r²SCAN+rVV10 gives Cs2Pd2USe4 in C2/m a site moments (Pd) of -0.09 μB and a site moments (U) of 1.79 μB.